At the r²SCAN+rVV10 level, the Ac-In-Ga compound AcInGa in P6$_3$mc shows a wavenumber of the lowest optical phonon at the Γ point of 45 cm-1 and an ω$_{max}$(Γ) without LO-TO splitting of 206 cm-1. According to r²SCAN+D4, GaS2 in P-1 has a wavenumber of the lowest optical phonon at the Γ point of 59 cm-1, a highest phonon frequency at Γ with the non-analytical term correction of 475 cm-1 and a highest principal value of the static permittivity tensor ε(0) of 11.81.